{"compound": "Li2BeSiO4", "space_group": "I-42m", "method": "r2SCANh", "unit-cell volume (16 atoms) [Å³]": 136.6, "volume per atom [Å³]": 8.540}
{"compound": "BaMgAsF", "space_group": "P4/nmm, #129", "method": "MS0", "unit-cell volume (Z = 2) [Å³]": 186.4}
{"compound": "niobium(V) chloride", "space_group": "P1̄, #2", "method": "r²SCAN", "unit-cell volume [Å³]": 341.5, "number of formula units Z": 2}
{"compound": "ordered BaS₀.₅Se₀.₅", "space_group": "R3̄m, #166", "method": "LDA", "unit-cell volume (hexagonal axes, 12 atoms) [Å³]": 392.3, "volume per atom [Å³]": 32.69}
{"compound": "Sr3Se2Te", "space_group": "P-3m1", "method": "LDA", "unit-cell volume (Z = 1) [Å³]": 183.6}
{"compound": "ZnAl₄As₄Te", "space_group": "R3m, #160", "method": "optB86b-vdW", "unit-cell volume (hexagonal axes, Z = 3) [Å³]": 727.8}
{"compound": "MgHf2Rh4Sn", "space_group": "R-3m", "method": "r²SCAN", "unit-cell volume (hexagonal axes) [Å³]": 392.6, "number of formula units Z": 3}
{"compound": "PbZnSe₂", "space_group": "R3m, #160", "method": "PET-MAD-S 1.6+D3(BJ) (machine-learned potential)", "unit-cell volume (hexagonal axes, Z = 3) [Å³]": 345.6, "volume per atom [Å³]": 28.80}